According to MACE-MPA-0 (machine-learned potential), MoP2 (molybdenum diphosphide) (C2/m, monoclinic) has a unit cell volume of 177.7 Å³ and a number of formula units Z of 4.

At the r2SCAN meta-GGA level, L12 TiPt3 (Pm-3m, cubic) shows a unit cell volume of 60.45 Å³ and a number of atoms in the cell of 4.

At the DFT-LDA level, CuAl3 (I4/mmm) shows a unit cell volume of 114.9 Å³, a number of atoms in the cell of 8 and a volume per atom of 14.36 Å³.

According to SevenNet-0 (machine-learned potential), Al2InGa2P3As2 (Cm) has a unit cell volume of 456.4 Å³, a number of formula units Z of 2 and a volume per atom of 22.82 Å³.

According to r2SCAN+rVV10, CuAu-I ordered InGaAs2 (P-4m2) has a unit cell volume (4 atoms) of 100.9 Å³ and a volume per atom of 25.22 Å³.

According to r2SCAN+rVV10, OsAl2 (I4/mmm) has a unit cell volume of 82.38 Å³ and a number of atoms in the cell of 6.

According to SevenNet-0 (machine-learned potential), Pb3HgS2Se2 (R3m) has a unit cell volume (hexagonal axes) of 840.8 Å³, a number of atoms in the cell of 24 and a volume per atom of 35.03 Å³.

At the r2SCAN+rVV10 level, SrSn2Te4 (Cmcm) shows a unit cell volume of 935.8 Å³ and a number of formula units Z of 4.